BaCaSi (space group Pnma); DFT (PBEsol); frequency of the lowest Γ-point optical mode (negative values denote imaginary frequencies) 50.25 cm^-1; direction-averaged CLTE at 300 K 14.82 10⁻⁶/K; mode-averaged Grüneisen parameter at T = 300 K 1.196; CP(T = 300 K) 72.90 J/(mol K); standard entropy at 298.15 K 118.05 J/(mol K)
monoclinic Ba3PdO (barium palladium oxide) (space group C2/c); r2SCAN+rVV10; energy above the convex hull 92 meV atom⁻¹; cohesive energy of the solid 4.08 eV per atom; Fermi-level density of states 0.53 per eV per atom; Sommerfeld parameter γ from the bare DOS at EF 6.20 mJ/(mol K²); mass per unit volume 4.98 g/cm3
MnPt2Au (space group I4/mmm); r2SCAN meta-GGA; energy above the convex hull 60 meV atom⁻¹; cohesive energy of the solid 4.89 eV per atom; Fermi-level density of states 0.50 per eV per atom; Sommerfeld parameter γ from the bare DOS at EF 4.68 mJ/(mol K²); mass per unit volume 17.06 g/cm3; formation energy per atom including spin-orbit coupling -0.378 eV per atom
ScHf2Zn3 (space group P4/mmm); r2SCAN meta-GGA; energy above the convex hull 21 meV atom⁻¹; cohesive energy of the solid 3.81 eV per atom; Fermi-level density of states 0.64 per eV per atom; Sommerfeld parameter γ from the bare DOS at EF 9.00 mJ/(mol K²); mass per unit volume 9.26 g/cm3; formation energy per atom including spin-orbit coupling -0.285 eV per atom
SrNiAlGe2 (space group I4mm); PBEsol+DMFT; Sommerfeld parameter γ 3.835 mJ/(mol K²)
orthorhombic Sc2Se3 (scandium selenide) (space group Fddd); r2SCAN meta-GGA; vibrational entropy at 50 K 15.5 J/(mol K); vibrational entropy at 100 K 55.5 J/(mol K); vibrational entropy at 200 K 122.5 J/(mol K); vibrational entropy at 298 K 168.0 J/(mol K); vibrational entropy at 600 K 252.5 J/(mol K); vibrational entropy at 1000 K 315.5 J/(mol K)
monoclinic intermetallic Cu11Ga9 (space group P2/m); r2SCAN meta-GGA; energy above the convex hull 4 meV atom⁻¹; cohesive energy of the solid 3.53 eV per atom; Fermi-level density of states 0.21 per eV per atom; Sommerfeld parameter γ from the bare DOS at EF 9.8 mJ/(mol K²); mass per unit volume 8.05 g/cm3
tetragonal ordered Pd2Ge0.5Si0.5 (space group P4/mmm); PBEsol+DMFT; Sommerfeld parameter γ 2.400 mJ/(mol K²)
tetragonal La4YSe5 (lanthanum yttrium selenide) (space group I4/m); r2SCAN+rVV10; energy above the convex hull 13 meV atom⁻¹; cohesive energy of the solid 5.69 eV per atom; Fermi-level density of states 0.59 per eV per atom; Sommerfeld parameter γ from the bare DOS at EF 13.9 mJ/(mol K²); mass per unit volume 6.35 g/cm3
orthorhombic intermetallic Mn2Rh3In (space group Cmmm); r2SCAN meta-GGA; energy above the convex hull 17 meV atom⁻¹; cohesive energy of the solid 4.67 eV per atom; Fermi-level density of states 0.42 per eV per atom; Sommerfeld parameter γ from the bare DOS at EF 5.94 mJ/(mol K²); mass per unit volume 9.91 g/cm3
Ti6ZnGa (space group Pm-3); PBEsol+DMFT; Sommerfeld parameter γ 10.912 mJ/(mol K²)
Ta5Fe4Cu (space group P4/mmm); PBEsol+DMFT; Sommerfeld parameter γ 69.50 mJ/(mol K²)
monoclinic Ca2TiTaN4 (calcium titanium tantalum nitride) (space group P2/m); r2SCAN meta-GGA; energy above the convex hull 37 meV atom⁻¹; cohesive energy of the solid 6.05 eV per atom; Fermi-level density of states 0.23 per eV per atom; Sommerfeld parameter γ from the bare DOS at EF 4.32 mJ/(mol K²); mass per unit volume 6.43 g/cm3; formation energy per atom including spin-orbit coupling -1.556 eV per atom
SrAuScS3 (space group P21/m); r2SCAN meta-GGA; isochoric heat capacity CV at T = 50 K 40.2 J/(mol K); isochoric heat capacity CV at T = 100 K 88.2 J/(mol K); isochoric heat capacity CV at T = 200 K 127.8 J/(mol K); isochoric heat capacity CV at T = 298 K 139.2 J/(mol K); isochoric heat capacity CV at T = 600 K 147.0 J/(mol K); isochoric heat capacity CV at T = 1000 K 148.8 J/(mol K)
CoPt3Al4 (space group R3), at 6 GPa; PBEsol+DMFT; Sommerfeld parameter γ 16.432 mJ/(mol K²)
cubic Y2Mo2O7 (yttrium molybdenum oxide) (space group Fd-3m); PBEsol+DMFT; Sommerfeld parameter γ 126.6 mJ/(mol K²)
Ca6Bi2NS (space group Fm-3m); r2SCAN+rVV10; energy above the convex hull 88 meV atom⁻¹; cohesive energy of the solid 3.94 eV per atom; Fermi-level density of states 0.34 per eV per atom; Sommerfeld parameter γ from the bare DOS at EF 8.0 mJ/(mol K²); mass per unit volume 4.47 g/cm3; formation energy per atom including spin-orbit coupling -1.298 eV per atom
tetragonal Fe2Co5SiB2 (space group P4/mbm); r2SCAN meta-GGA; energy above the convex hull 45 meV atom⁻¹; cohesive energy of the solid 5.28 eV per atom; Fermi-level density of states 0.27 per eV per atom; Sommerfeld parameter γ from the bare DOS at EF 6.3 mJ/(mol K²); mass per unit volume 7.73 g/cm3
tetragonal intermetallic Ba4Pt2Au (space group I-42d); r2SCAN meta-GGA; energy above the convex hull 11 meV atom⁻¹; cohesive energy of the solid 4.06 eV per atom; Fermi-level density of states 0.54 per eV per atom; Sommerfeld parameter γ from the bare DOS at EF 8.82 mJ/(mol K²); mass per unit volume 8.04 g/cm3; formation energy per atom including spin-orbit coupling -0.734 eV per atom
cubic TiFeSi2 (titanium iron silicide) (space group Fm-3m); PBEsol+DMFT; Sommerfeld parameter γ 41.24 mJ/(mol K²)
orthorhombic Nd2Rh3Ge5 (neodymium rhodium germanide) (space group Ibam); r2SCAN meta-GGA; energy above the convex hull 0.0 meV atom⁻¹; Fermi-level density of states 0.42 per eV per atom; Sommerfeld parameter γ from the bare DOS at EF 10.0 mJ/(mol K²); mass per unit volume 8.69 g/cm3; net moment of the non-4f electrons 0.00 μB per formula unit
VMn4Zn10 (space group C2/m); r2SCAN meta-GGA; energy above the convex hull 20 meV atom⁻¹; cohesive energy of the solid 2.26 eV per atom; Fermi-level density of states 0.31 per eV per atom; Sommerfeld parameter γ from the bare DOS at EF 10.9 mJ/(mol K²); mass per unit volume 7.17 g/cm3
tetragonal Ag5AuF2 (silver gold fluoride) (space group I4/mmm); r2SCAN meta-GGA; energy above the convex hull 28 meV atom⁻¹; cohesive energy of the solid 3.07 eV per atom; Fermi-level density of states 0.16 per eV per atom; Sommerfeld parameter γ from the bare DOS at EF 2.96 mJ/(mol K²); mass per unit volume 10.54 g/cm3; formation energy per atom including spin-orbit coupling -0.625 eV per atom
tetragonal intermetallic Ir2MnAl (space group P4/mmm); r2SCAN meta-GGA; energy above the convex hull 21 meV atom⁻¹; cohesive energy of the solid 6.01 eV per atom; Fermi-level density of states 0.33 per eV per atom; Sommerfeld parameter γ from the bare DOS at EF 3.16 mJ/(mol K²); mass per unit volume 14.19 g/cm3; formation energy per atom including spin-orbit coupling -0.724 eV per atom
rhombohedral Mn2InTaO6 (manganese indium tantalum oxide) (space group R3); r2SCAN+U; vibrational entropy at 50 K 13 J/(mol K); vibrational entropy at 100 K 53 J/(mol K); vibrational entropy at 200 K 140 J/(mol K); vibrational entropy at 298 K 213 J/(mol K); vibrational entropy at 600 K 366 J/(mol K); vibrational entropy at 1000 K 489 J/(mol K)
orthorhombic Sc7Si2Te2 (space group Imm2); PBEsol, quasi-harmonic to first order, at constant pressure, with the electrons' part, if any; PBEsol specific heat at constant pressure at 300 K 267 J/(mol K)
rhombohedral ZrTaCN (space group R3m); r2SCAN meta-GGA; energy above the convex hull 84 meV atom⁻¹; cohesive energy of the solid 7.75 eV per atom; Fermi-level density of states 0.29 per eV per atom; Sommerfeld parameter γ from the bare DOS at EF 2.76 mJ/(mol K²); mass per unit volume 10.62 g/cm3; formation energy per atom including spin-orbit coupling -1.232 eV per atom
trigonal Ba3CaRu2O9 (barium calcium ruthenium oxide) (space group P-3m1); r2SCAN meta-GGA; vibrational entropy at 50 K 28 J/(mol K); vibrational entropy at 100 K 99 J/(mol K); vibrational entropy at 200 K 238 J/(mol K); vibrational entropy at 298 K 351 J/(mol K); vibrational entropy at 600 K 584 J/(mol K); vibrational entropy at 1000 K 766 J/(mol K)
cubic intermetallic FeIr3 (space group Pm-3m), +2.25% biaxial strain in the (111) plane, other dimensions held; PBEsol+DMFT (remark: doubtful: differences from other cells or methods may come from unequal k-meshes, smearings or other settings); Sommerfeld parameter γ 20.044 mJ/(mol K²)
monoclinic AgAuSb4 (silver gold antimonide) (space group P2/m); r2SCAN+rVV10; energy above the convex hull 87 meV atom⁻¹; cohesive energy of the solid 2.97 eV per atom; Fermi-level density of states 0.42 per eV per atom; Sommerfeld parameter γ from the bare DOS at EF 5.88 mJ/(mol K²); mass per unit volume 8.85 g/cm3; formation energy per atom including spin-orbit coupling 0.056 eV per atom
Mg2GaPN4 (space group Pmn21); first-order quasi-harmonic phonons in HSE06 (with r2SCAN's k-mesh correction); HSE06 direction-averaged linear CTE at 300 K 4.3 10⁻⁶/K; HSE06 mean CLTE, 300 K to 1000 K 6.1 10⁻⁶/K; mode-averaged Gruneisen parameter ⟨γ⟩ from HSE06 at T = 300 K 0.90; rate of pressure rise with temperature at constant volume (HSE06, 300 K) 2.15 MPa/K; KR (300 K, HSE06) 167.5 GPa; constant-pressure heat capacity Cp at 300 K (HSE06) 128.0 J/(mol K)
orthorhombic Co2Si3 (cobalt silicide) (space group Pcca); PBEsol+DMFT at 600 K with a fixed double counting; spectral weight on magnetic ions normalised to the total at the poorer edge of the DMFT energy gap, assigned 0 if there is no gap or a broad band sets it 0.00 %; electronic heat capacity coefficient by DMFT 6.90 mJ/(mol K²)